DFT results

WVC2 [R3m]; MACE-MPA-0 (machine-learned potential); lowest optical phonon at the zone centre (negative if imaginary) 85.97 cm⁻¹
InAuPdSn [P3m1]; SevenNet-l3i5 (machine-learned potential); lowest optical phonon at the zone centre (negative if imaginary) 64.91 cm⁻¹
HfZrGeSi [P4/mmm]; r²SCAN; lowest optical phonon at the zone centre (negative if imaginary) 92.08 cm⁻¹; resistivity from phonons at 300 K (in the basal plane) 33.03 μΩ cm; resistivity from phonons at 300 K (along c) 33.38 μΩ cm; electron-phonon coupling constant λ 0.204; electrons' mean free path at 300 K 13.29 nm
RuMoCSi [P3m1]; GGA-PBEsol; lowest optical phonon at the zone centre (negative if imaginary) 101.1 cm⁻¹
CoPd2Fe [P4/mmm]; PET-OMat-S (machine-learned potential); lowest optical phonon at the zone centre (negative if imaginary) 117.3 cm⁻¹
CdHg2S3 [Cm]; Stillinger-Weber (force field); lowest optical phonon at the zone centre (negative if imaginary) 65.02 cm⁻¹
CsCl-type AuZn, ε = +1% along [111], all other strain components zero; GGA-PBEsol; lowest optical phonon at the zone centre (negative if imaginary) 133.6 cm⁻¹
hexagonal diamond silicon [P6_3/mmc], shear strain of +2.25% between the [1-100] and [11-20] directions; WC; lowest optical phonon at the zone centre (negative if imaginary) 89.67 cm⁻¹
hcp silver [P6_3/mmc]; vdW-DF-C09; lowest optical phonon at the zone centre (negative if imaginary) 78.10 cm⁻¹
ordered In0.5Ga0.5As0.5Sb0.5 [R3m], lattice fixed to that of InGaPSb; PW91; lowest optical phonon at the zone centre (negative if imaginary) 41.63 cm⁻¹
hcp Hf [P63/mmc], +6.75% shear strain between [1-100] and [11-20]; r²SCAN; lowest optical phonon at the zone centre (negative if imaginary) 84.90 cm⁻¹
B2 IrAl [Pm-3m], biaxially strained by -1.5% in the (001) plane, cell otherwise fixed; GGA-PBEsol; lowest optical phonon at the zone centre (negative if imaginary) 311.9 cm⁻¹
YInN2 [P3m1]; MACE-MPA-0 (machine-learned potential); lowest optical phonon at the zone centre (negative if imaginary) 108.7 cm⁻¹
MoPt [P4/mmm], lattice fixed to that of CoPt; MACE-MPA-0 (machine-learned potential); lowest optical phonon at the zone centre (negative if imaginary) 190.5 cm⁻¹
Ti5SiN8 [R-3m]; PET-MAD-S 1.6 (machine-learned potential); lowest optical phonon at the zone centre (negative if imaginary) 25.47 cm⁻¹
TiSi2C3 [I-4m2]; GGA-PBEsol; lowest optical phonon at the zone centre (negative if imaginary) 209.2 cm⁻¹; mean lattice thermal conductivity at 300 K 101.7 W/(m K); lattice thermal conductivity across the c axis at 300 K 127.0 W/(m K); mean lattice thermal conductivity at 300 K with a single isotope of each element 112.3 W/(m K)